Computed values

Compound	Symmetry	Case	Theory	Remark	Result
Ho6RuO12	R-3	-	r²SCAN	-	volume 13 Å³ per atom
PtPd₃ intermetallic	P-6m2, No. 187	-	PET-OMAD-S (machine-learned potential)	-	volume 15 Å³ per atom
Cm₂Tl₃Pb₃	Pmmm, No. 47	-	r²SCAN	-	mean Bader charge (Cm) 1.28 e; mean Bader charge (Tl) -0.41 e; mean Bader charge (Pb) -0.44 e
K₂GeVF₆	P-1, No. 2	-	r2SCAN+U	-	hole mass (along [1−11]) 14 m_e; hole mass (at 2° from [11−1]) 14 m_e
RuAl₆Ge₂ (ruthenium aluminum germanide)	P-62m, No. 189	(20-21) facet	r²SCAN	-	surface energy 1.0 J/m²
Am2O2Se	P-3m1	-	r²SCAN	-	resistivity times mean free path along worst axis 46.6 ×10⁻¹⁶ Ω m²; spin polarisation of current 100 %
Na₂YF₅ (sodium yttrium fluoride)	Cmcm, No. 63	-	QSGW with the vertex	-	band gap by QSGW with the vertex 12.97 eV; least direct gap by QSGW with the vertex 13.01 eV
CaMg₃Rh₄ intermetallic	P4/mmm, No. 123	-	r²SCAN	-	shear modulus 53.3 GPa; Young's modulus 137 GPa; Poisson ratio 0.29; density 6.85 g/cm³; hydrostatic bulk modulus 108 GPa; universal anisotropy index 0.15
Ta₂C (tantalum hemicarbide)	I4/mcm, No. 140	in the unit cell of Ta₂B	r²SCAN	-	mean distance to the nearest neighbour 2.453 Å; mean distance from the C site to its 10 nearest neighbours 2.457 Å
Se-Ge-In glass (40 at.% Ge and 14 at.% In, balance Se)	-	-	r2SCAN+rVV10	a learned potential made the glass	density 5.191 g/cm³; Young's modulus 39.147 GPa; mean coordination 3.260; mean bond length 2.572 Å; formation energy -0.214 eV/atom
NaCaLuH₆ (sodium calcium lutetium hydride)	P-6, No. 174	-	r²SCAN	-	lowest optical phonon at the zone centre (negative if imaginary) 44.44 cm⁻¹; mean electronic relative permittivity 4.197; long-wavelength refractive index (mean over directions) 2.049; birefringence (extraordinary less ordinary index) 0.034
Mg₆GaSn intermetallic	Amm2, No. 38	-	r²SCAN	-	mean Bader charge (Ga) -2.22 e; mean Bader charge (Sn) -2.59 e
CdZn₃S₃Se	P3m1, No. 156	-	HSE06	-	computed band gap 2.5 eV
Ce₃Au₃Bi₄ intermetallic	I-43d, No. 220	-	r2SCAN+rVV10	-	formation energy -0.8 eV per atom
Li9NS3	Pm-3m	-	BSE on r2SCAN	-	linear dichroism of the S K edge 0.00 Mb; depth of the S K edge's first peak under the conduction band by the Bethe-Salpeter equation -1.9 eV
YCu₂Si (yttrium copper silicide)	P2₁/m, No. 11	-	r²SCAN	-	formation energy -0.5 eV per atom